Calculated properties

crystal; space group; case; theory; remark; result
Ca10Pt7Ge3; P63/mcm; -; r2SCAN; -; electron population outside the atomic regions per formula unit 0.20
ordered PtIn0.5Ga1.5; No. 26; -; r2SCAN; -; "ω_p 5.53 eV; Fermi-surface rms average of v_F 7.66 ×10⁵ m/s; ρ·λ 13.3 ×10⁻¹⁶ Ω m²; smallest intraband plasma frequency 4.45 eV; largest principal plasma frequency 6.13 eV; electrical resistivity times electron mean free path (ρ·λ) for transport along the best axis 11.2 ×10⁻¹⁶ Ω m²"
orthorhombic yttrium fluoride; No. 62; at 600 K; r2SCAN; -; "cubic force at classical thermal amplitudes (% of harmonic) 21; percent of heat-carrying phonon scattering due to four-phonon processes 12; percentage of lattice thermal conductivity from wave-like tunnelling 29"
P2Se3 (diphosphorus triselenide); No. 164; -; r2SCAN+D3(BJ); doubtful: the gap is so narrow that the bands may be inverted; CBM effective mass 0.10 m_e